Simulation summary

compound  symmetry  method  refractive index n (λ → ∞)  electronic dielectric constant  long-wavelength birefringence  double refraction for 589 nm light  energy at which direct absorption first reaches 1 per micrometre [eV]
KIrHCl$_6$  P1  r2SCAN+rVV10 shifted to the HSE06 gap  2.09  4.38  0.449  0.679  1.84